DFT results

With r2SCAN with HSE06 band edges, we obtain for the lutetium self-interstitial ($\mathrm{Lu_{i}}$) in LuNbO$_{4}$ (space group P2/c) (growth conditions giving the lowest defect formation energy) a formation energy at the VBM for charge state +3 of -5.65 eV, a formation energy at the VBM for charge state +2 of -2.26 eV, a formation energy at the VBM for charge state +1 of 1.50 eV and a formation energy at the VBM for charge state 0 of 5.47 eV.

With DFT-r2SCAN, we obtain for ZrTi$_{2}$Pd (space group P4/mmm) a formation energy from the elements of -0.27 eV atom⁻¹.

Calculations on AgAuNiSn (space group P3m1) (at 10 GPa) with DFT-r2SCAN yield a lattice parameter a of 2.998 Å, a cell length c of 8.297 Å, a mass density of 12.40 g/cm^3, a mean nearest-neighbour (NN) spacing of 2.610 Å, a shortest Sn–X distance (X in the first shell) of 2.501 Å and a longest Sn bond length in the first coordination shell of 2.501 Å.

With r2SCAN+rVV10, we obtain for CaSe$_{2}$ (space group Pa$\bar{3}$) an energy above hull (E$_{hull}$) of 98 meV/atom, an atomisation energy per atom of 4.00 eV atom⁻¹ and a mass density of 3.93 g/cm^3.

Calculations on K$_{2}$Cd$_{2}$TeSe$_{2}$ (space group C2/m) with r2SCAN+rVV10 yield an energy above hull (E$_{hull}$) of 73 meV/atom, an atomisation energy per atom of 2.71 eV atom⁻¹, a mass density of 4.25 g/cm^3 and a formation energy per atom including spin-orbit coupling of -0.933 eV atom⁻¹.

With DFT-r2SCAN, we obtain for ZrMo$_{2}$Fe$_{9}$ (space group R$\bar{3}$m) a magnetisation μ$_{0M}$ of 1.52 T and a degree of spin polarisation at the Fermi energy of 21 %.

Calculations on Rb$_{2}$CdHgSb$_{2}$ (space group P$\bar{6}$m2) with PET-MAD-S 1.6 (machine-learned potential) yield an incompressibility of 24 GPa.

Calculations on MnGa$_{2}$Se$_{2}$S$_{2}$ (space group C2) with DFT-r2SCAN yield an average Bader volume of Mn of 14.8 Å³, an average Bader volume of Ga of 13.5 Å³, an average Bader volume of Se of 32.2 Å³ and an average Bader volume of S of 29.1 Å³.